Simulation summary

BiMo2O10 (space group #11); r²SCAN+rVV10; unit cell volume (Z = 2): 365.6 Å³